Calculated properties

Compound, Space group, Case, observed, Theory, Remark, Result
Ni2CuAl, "P4/mmm, no. 123", -, -, DFT (LDA), -, density of states within about 0.2 eV of the Fermi level 0.242 states/eV per atom; mean Fermi velocity 4.747 10⁵ m/s
Ba5Sb2OSe, "P4/mmm, no. 123", -, -, r²SCAN+rVV10 shifted to the HSE06 gap, -, calculated onset above band gap 0.04 eV; onset of direct absorption at 10 per μm 1.96 eV; direct absorption at 589 nm 13 per μm; efficiency of an ideal solar cell 0.5 μm thick by direct absorption 31.0 %
CaGa2O4, "Pna2_1, no. 33", positive charge carriers (holes), -, r²SCAN + spin-orbit coupling, "The holes are so heavy that they may hop rather than move in bands, which the calculation assumes", Seebeck coefficient at 300 K (doping 1e+18 per cm³) 762 μV/K; Seebeck coefficient at 300 K (doping 1e+19 per cm³) 564 μV/K; Seebeck coefficient at 300 K (doping 1e+20 per cm³) 366 μV/K; Seebeck coefficient at 300 K (doping 1e+21 per cm³) 167 μV/K
MgBeZn2Se4, Ama2, -, -, DFT (PBEsol), -, volume 22 Å³ per atom
Y2NiSi3, "Fmmm, no. 69", -, -, DFT (r2SCAN), -, unscreened plasma energy of free electrons 3.40 eV; least unscreened plasma energy over polarisations 3.19 eV; lowest plasmon 15.88 eV; sunlight absorbed by an opaque piece 52 %; daylight through a 10 nm film 29 %; width of hyperbolic range 0.00 eV
Hf, "P6_3/mmc, no. 194", -, "Hf (hexagonal, P63/mmc): resistivity 32 μΩ cm (single crystal, in the basal plane, 273 K), resistivity 32.7 μΩ cm (single crystal, along c, 273 K)", DFT (r2SCAN), -, resistivity at 300 K (a) 52 μΩ cm; resistivity at 300 K (c) 53 μΩ cm
ScHf2B6, "P6/mmm, no. 191", -, -, DFT (PBEsol), -, energy of formation -1.0 eV per atom
Sc3TeSe2, "Immm, no. 71", -, -, DFT (r2SCAN), -, nearest neighbours (Sc–Se) 2.68 Å; nearest neighbours (Sc–Te) 2.81 Å
Ti4RhAu3, "I4/mmm, no. 139", -, -, hybrid DFT (HSE06), -, lowest optical phonon at the zone centre (negative if imaginary) 45.28 cm⁻¹
In2GeTe, I-42d, -, -, r²SCAN + spin-orbit coupling, "The undoped crystal's own electrons and holes change the coefficient by 10 μV/K or more up to 10¹⁸ per cm³ at 300 K, up to 10¹⁹ at 600 K and up to 10¹⁹ at 900 K, and the second set's often at heavier doping and lower temperature too. Those values, of which some even have their sign reversed, hang on the gap, and on giving electrons and holes the same relaxation time. r2SCAN usually makes a gap too narrow. HSE06 gives these bands a gap of 0.36 eV", undoped conductivity over relaxation time (300 K) 0.085 ×10¹⁸ per Ω m s; undoped conductivity over relaxation time (600 K) 0.53 ×10¹⁸ per Ω m s; undoped conductivity over relaxation time (900 K) 1.3 ×10¹⁸ per Ω m s
CsNa2AlSb2, "Ibam, no. 72", -, -, r²SCAN+rVV10, -, mean Bader charge (Cs) 0.71 e; mean Bader charge (Na) 0.81 e; mean Bader charge (Al) 1.54 e; mean Bader charge (Sb) -1.93 e
V4MnRu3, "P4/mmm, no. 123", -, -, DFT (r2SCAN), -, mean Bader basin volume (V) 9.8 Å³; mean Bader basin volume (Mn) 14.1 Å³; mean Bader basin volume (Ru) 17.8 Å³
La2IBr2, C2/m, -, -, r²SCAN+rVV10, -, field gradient Vzz (I) -17.8 ×10²¹ V/m²; field gradient's asymmetry (I) 0.78; quadrupole coupling size (I) 296 MHz; highest NQR line (I) 81.1 MHz
TiGeTe4, "Cmc2_1, no. 36", -, -, r²SCAN+rVV10 and r²SCAN, -, largest longitudinal e 0.34 C/m²; largest longitudinal d 8.5 pC/N; largest shear d 13.4 pC/N; size of hydrostatic d 7.2 pC/N; largest longitudinal g 58.7 mV m/N; largest thickness coupling k2 1.7 %
NaAsTeO5, "P-1, no. 2", -, -, DFT (r2SCAN), -, distance to the next valence band 0.11 eV
ZnSeO3·H2O, "P2_1/c, no. 14", -, -, r²SCAN+rVV10, -, rms displacement along one axis at 298 K (Zn) 0.109 Å; rms displacement along one axis at 298 K (H) 0.183 Å; rms displacement along one axis at 298 K (Se) 0.098 Å; rms displacement along one axis at 298 K (O) 0.118 Å